DFT results

r2SCAN run on alpha-GeLi₂S₄Zn finished: formation energy = -1.04 eV per atom
r²SCAN+rVV10 run on Co₂NiSe₆ (C2/m, No. 12) finished: Ni 3d PDOS per atom integrated over occupied states = 8.6, normalized first moment of the occupied Ni 3d projected density of states about EF = -2.64 eV, Co 3d PDOS per atom integrated over occupied states = 7.7, normalized first moment of the occupied Co 3d projected density of states about EF = -1.68 eV, Se 4p PDOS per atom integrated over occupied states = 4.3, normalized first moment of the occupied Se 4p projected density of states about EF = -3.54 eV
r²SCAN+rVV10 run on C₁₆H₁₈Cs₂N₄O₁₂V₂ (P1̄, No. 2) (remark: without LO-TO splitting) finished: ω_max(Γ) = 3554 1/cm
r2SCAN run on BaF₁₂Fr₂Zn₃ (R3̄m, No. 166) finished: formation energy = -2.70 eV per atom